Simulation summary

Within r2SCAN and r2SCAN+rVV10, Sb$_2$Se$_3$ in C2/m is found to have a highest polar longitudinal frequency of 211 cm-1.

Within r2SCAN+U and HSE06, ZnVF6 in P-1 is found to have a highest polar longitudinal frequency of 737 cm-1.

AlCuGeTe$_4$ in I-4 was studied in r2SCAN and r2SCAN+rVV10, where its highest polar longitudinal frequency equals 325 cm-1.

RbSb$_2$ in C2/m was studied in r2SCAN and r2SCAN+rVV10, where its highest polar longitudinal frequency equals 186 cm-1.

Within r2SCAN and r2SCAN+rVV10, Nb$_2$Se$_9$ in P-1 is found to have a highest polar longitudinal frequency of 326 cm-1.

Bi2SiO5 in Cmc21 was studied in r2SCAN, where its highest polar longitudinal frequency equals 1075 cm-1.

Fe$_2$O$_5$Te in P2$_1$/c was studied in r2SCAN+U and HSE06, where its highest polar longitudinal frequency equals 789 cm-1.

Within r2SCAN+U and HSE06, Sr2MoO4 in Pbca (remark: has imaginary modes) is found to have a highest polar longitudinal frequency of 736 cm-1.

Mg(HSeO$_3$)$_2$·4H$_2$O in C2/c was studied in r2SCAN and r2SCAN+rVV10, where its highest polar longitudinal frequency equals 3509 cm-1.

AgCs$_2$NbSe$_4$ in Fddd was studied in r2SCAN and r2SCAN+rVV10, where its highest polar longitudinal frequency equals 323 cm-1.

Within r2SCAN, Bi$_2$O$_{10}$Se$_3$ in C2/c is found to have a highest polar longitudinal frequency of 914 cm-1.

Within r2SCAN+U and HSE06, DyFeO$_3$ in Pnma is found to have a highest polar longitudinal frequency of 666 cm-1.